Calculated properties

| Compound | Symmetry | Functional | Principal EFG component Vzz at the Ta site [×10²¹ V/m²] | EFG asymmetry (Ta) | Ta NQCC (absolute value) [MHz] | Highest NQR transition frequency for Ta [MHz] |
|---|---|---|---|---|---|---|
| orthorhombic Pd3Ru3Ta2 | Pmmm, No. 47 | r2SCAN | 2.33 | 0.75 | 179 | 36.0 |